Computed values

According to r2SCAN, MgAgAs in P4/nmm has a volume of the conventional unit cell (6 atoms) of 113.8 Å³. According to LDA, HfAu2Al in Fm-3m, No. 225 has a volume of the conventional unit cell of 273.9 Å³ and a number of formula units Z of 4. At the PBEsol level, ScSi2 in C2/m, No. 12 shows a volume of the conventional unit cell of 207.2 Å³ and a number of formula units Z of 4. At the PBEsol level, PrCuAl3 in I4mm, No. 107 shows a volume of the conventional unit cell of 184.9 Å³, a number of formula units Z of 2 and a volume per atom of 18.49 Å³.